Computed values

Task: estimate the r²SCAN result for Ga3Mg2Ni (Pmm2).
Answer: formation energy -0.19 eV/atom

Task: estimate the r2SCAN+U result for CrFKO4P (Pna2_1).
Answer: formation energy -2.69 eV/atom

Q: What does r²SCAN give for Mo11V (Immm)?
A: The formation energy is -0.04 eV/atom.

Task: estimate the r2SCAN+rVV10 result for Cl8Ge2NaSc (P-1).
Answer: formation energy -1.64 eV/atom

Task: estimate the BEEF-vdW result for Nb3Ti2Mo2 (R-3m).
Answer: formation energy -0.06 eV/atom

Task: estimate the r²SCAN result for Ca2Ga2O5 (Ima2).
Answer: formation energy -2.63 eV/atom

Q: What does rVV10 give for Sb2S2Se (R-3m)?
A: The formation energy is -0.30 eV/atom.

Task: estimate the PET-OMAD-S (machine-learned potential) result for Ag4Pd5Zn (P4/mmm).
Answer: formation energy -0.14 eV/atom

Task: estimate the r²SCAN result for Cr3N2 (R-3c).
Answer: formation energy -0.46 eV/atom

Q: What does r²SCAN give for MgIn2SiO6 (I4/m)?
A: The formation energy is -2.23 eV/atom.

Task: estimate the r2SCAN+rVV10 result for PdSe3TlU (Cmcm).
Answer: formation energy -1.00 eV/atom

Q: What does r2SCAN+rVV10 give for Pr2GeBr2 (P-3m1)?
A: The formation energy is -1.68 eV/atom.

Q: What does r²SCAN give for SrAgZn (Pnma)?
A: The formation energy is -0.26 eV/atom.

Task: estimate the r²SCAN result for Au4PdTa (C2/m).
Answer: formation energy -0.09 eV/atom

Task: estimate the r²SCAN result for Ir3MoO8 (Immm).
Answer: formation energy -1.24 eV/atom

Q: What does r2SCAN+rVV10 give for Cs2Na2P2S6 (C2/m)?
A: The formation energy is -1.02 eV/atom.